First-principles data

r2SCAN predicts that orthorhombic ScTi$_2$Pt$_2$In$_3$ (space group No. 38) has a mean Bader basin volume (Sc) of 10.8 Å³, a mean Bader basin volume (Ti) of 11.1 Å³, a mean Bader basin volume (Pt) of 24.5 Å³ and a mean Bader basin volume (In) of 22.8 Å³.
r²SCAN+rVV10 with HSE06 band edges gives Im-3m Nb(100) on P-1 HfZrO4(001) [baddeleyite (001)] (remark: this method failed a lab check: a barrier's change between two metals on one substrate) an electron barrier of 0.96 eV and a hole barrier of 4.41 eV.
r2SCAN gives tetragonal Ba$_5$In$_2$Sn (space group No. 140) a formation energy of -0.6 eV/atom.
r2SCAN gives tetragonal Ta$_4$NbW$_5$ (space group No. 123) a states at Fermi level with spin-orbit coupling of 0.76 per eV per atom and a cohesive energy with spin-orbit coupling of 7.52 eV/atom.
r²SCAN+DMFT at 600 K with a fixed double counting, paramagnetic gives Hf3V8Cr (space group P-4m2) (double counting: fixed, bands: r2scan, kelvin: 600) a paramagnet's gap by DMFT of 0.0 eV, a mass enhancement by DMFT of 1.37 and an instantaneous local moment by DMFT of 2.69 μB.
r2SCAN predicts that rhombohedral Sr$_3$Pt$_7$Ag$_2$ (space group No. 166) has an interband ε2 (0.5 eV) of 43, an interband ε2 (0.75 eV) of 24, an interband ε2 (1 eV) of 27, an interband ε2 (1.25 eV) of 34, an interband ε2 (1.5 eV) of 32 and an interband ε2 (2 eV) of 22.
r2SCAN predicts that monoclinic Eu$_2$MgReO$_6$ (space group No. 14) has a site moments (Eu) of 6.42 μB and a site moments (Re) of 0.86 μB.
HSE06 predicts that Zn on the Se site in trigonal MgZnSe$_2$ (space group No. 156) (Wyck. 1a, frac. coords. 0 0 0.62) (remark: further charges may be stable) has a transition level above valence band (+2/+1) of 1.65 eV, a transition level below conduction band (+2/+1) of 1.13 eV, a transition level above valence band (+1/0) of 1.99 eV, a transition level below conduction band (+1/0) of 0.79 eV, a transition level above valence band (0/-1) of 2.57 eV and a transition level below conduction band (0/-1) of 0.21 eV.
r2SCAN predicts that tetragonal Hf$_3$ZrO$_8$ (space group No. 121) has a formation energy of -3.7 eV/atom.
HISS predicts that rhombohedral PtCo$_2$Ge$_4$ (space group No. 166) has a volume of 14 Å³/atom.
r2SCAN predicts that Cd3SiO5 (space group P4/nmm) has an energy above hull of 1 meV/atom, a cohesive energy of 4.34 eV/atom and a density of 6.35 g/cm³.
PBEsol gives tetragonal In$_5$P$_4$Sb (space group No. 119) ((001) plane strained biaxially by -2%) an energy relative to the unstrained cell of 5.719 meV/atom and a mean in-plane stress, positive in tension of -1.725 GPa.
r2SCAN predicts that rhombohedral LiSr$_3$RuO$_6$ (space group No. 167) has a distance to the next valence band of its spin of 0.00 eV.
r2SCAN gives trigonal Co$_2$AlSi$_2$ (space group No. 156) a bulk modulus of 199 GPa.
rVV10 gives C18H14O2S2 (space group P-1) (remark: doubtful) a hole mass (harmonic mean over directions) of 1.478 m_e.
HSE12s gives Mg2Pt (space group I4/mcm) (remark: doubtful) a density of states within about 0.2 eV of the Fermi level of 0.170 states/eV per atom.
r2SCAN predicts that ScZr2Au3 (space group Cmmm) has an electrons per atom (filled shells, Sc 3d) of 1.8, a band centre from the Fermi level (filled shells, Sc 3d) of -2.52 eV, an electrons per atom (filled shells, Zr 4d) of 3.1, a band centre from the Fermi level (filled shells, Zr 4d) of -2.26 eV, an electrons per atom (filled shells, Au 5d) of 9.5 and a band centre from the Fermi level (filled shells, Au 5d) of -5.26 eV.
r2SCAN gives Pr2Te4O11 (space group C2/c) a bulk modulus of 53 GPa.
r2SCAN gives Ni3Sn-type La$_3$Al a shear modulus of 20 GPa and a Young's modulus of 52 GPa.
r²SCAN+U predicts that tetragonal MnF$_4$ (space group No. 88) has an elastic constant (C11) of 120 GPa, an elastic constant (C12) of 16.9 GPa, an elastic constant (C13) of 19.4 GPa, an elastic constant (C33) of 16.3 GPa, an elastic constant (C44) of 17.5 GPa and an elastic constant (C66) of 19.5 GPa.
r2SCAN gives orthorhombic RbKPdBr$_4$ (space group No. 47) (+1.12% [001]/[100] shear strain) a lowest optical phonon at the zone centre (negative if imaginary) of 50.55 cm⁻¹, a mean electronic relative permittivity of 2.895 and a long-wavelength refractive index (mean over directions) of 1.702.
r²SCAN+rVV10 predicts that orthorhombic La$_2$CuTe (space group No. 63) has a nearest neighbours (Cu–Cu) of 2.75 Å, a nearest neighbours (La–Cu) of 2.91 Å and a nearest neighbours (La–Te) of 3.22 Å.
r2SCAN gives tetragonal Ti$_2$Au$_3$ (space group No. 129) a net magnetic moment of 0.0 μB/atom.
r2SCAN predicts that rhombohedral NaY$_2$TaO$_6$ (space group No. 146) has a mean Bader basin volume (Na) of 8.1 Å³, a mean Bader basin volume (Y) of 12.9 Å³, a mean Bader basin volume (Ta) of 9.2 Å³ and a mean Bader basin volume (O) of 15.4 Å³.